Calculated properties

r²SCAN+rVV10 gives C10H12AgF4N2NbO3 in Cmme a density-of-states mass of conduction electrons of 5.9 m0, an effective conduction band density of states (300 K) of 3.6e+20 cm^-3, a splitting between the lowest and second-lowest conduction bands of 0.00 eV, a valence-band hole effective mass of 6.2 m0, a hole DOS effective mass of 8.2 m0 and an effective density of states at the valence band edge at 300 K of 5.9e+20 cm^-3.
DFT (r2SCAN) predicts that the (1 1 0) facet of In3ZnSr4 in P4/mmm (outermost layer In3ZnSr4, subsurface In3ZnSr4) has a γ_surf of 0.60 J/m².
r²SCAN+U and HSE06 gives Mn2Ca3SrO8 in P4mm a maximum polar LO phonon wavenumber of 836 cm^-1.
DFT (r2SCAN) predicts that TaLaCa2O6 in R-3 ((0001) in-plane biaxial strain of +1.6%) has a lowest optical-branch frequency at the BZ center (negative for an imaginary mode) of 118.0 cm^-1, a mean electronic dielectric constant ε∞ of 4.057, an isotropically averaged refractive index n(λ → ∞) of 2.014 and a refractive index difference ne − no of -0.020.
DFT (r2SCAN) gives Ni4GeSb in Cmcm an ε2 at 3 eV excluding the intraband (Drude) term of 9.4 and an ε2 at 5 eV excluding the intraband (Drude) term of 10.
DFT (r2SCAN) gives LaBa2SbO6 in Fm-3m an electron effective mass m* of 0.58 m0.
r²SCAN+rVV10 gives RbSH in P21/m a linear pressure coefficient of Eg of 145 meV/GPa, a theoretical volume deformation potential of the band gap aV of -2.10 eV, a theoretical rate of change of the minimum vertical gap with the natural logarithm of volume of -2.10 eV and a bulk modulus B of 14.5 GPa.
DFT-PBEsol predicts that Hf3NbCN3 in Pmm2 has a lowest optical-branch frequency at the BZ center (negative for an imaginary mode) of 109.5 cm^-1, an electron-phonon coupling constant λ of 0.794 and an electron mean free path at 300 K of 4.138 nm.
r²SCAN with HSE06 band edges gives a film of largely disordered Al on a-Al2O3, with 7 interfacial O atoms per nm² (remark: a learned potential made the glass; doubtful) a hole Schottky barrier of 5.108 eV.
r²SCAN+U predicts that ErMnO3 in Pnma has an elastic stiffness C11 of 255 GPa, an elastic stiffness C12 of 162 GPa, an elastic stiffness C13 of 112 GPa, an elastic stiffness C22 of 294 GPa, an elastic stiffness C23 of 129 GPa and an elastic stiffness C33 of 284 GPa.
DFT (r2SCAN) predicts that dilute-limit Sr incorporation in HfNi2Sb in P63/mmc (remark: it replaces Hf) has a heat of solution ΔH_sol at the solubility limit of 1.89 eV and a volume change of 12.4 Å³ per solute atom.
DFT (r2SCAN) predicts that Ga3Zn2Mg in R-3m has a bare intraband plasma frequency ħω_p of 7.49 eV, a minimum unscreened ħω_p over polarizations of 5.63 eV, a ħω of the lowest plasmon of 13.25 eV, a LSPR quality factor −ε′/ε″ (λ = 633 nm) of 1.5, an opaque-surface solar absorptance α_sol of 16 % and a visible light transmittance of a 10 nm film of 12 %.